Calculated properties

Q: What does r2SCAN+U give for CaYMn2O6 (Pmc21)?
A: The magnetic moment per formula unit is 7.0 μB.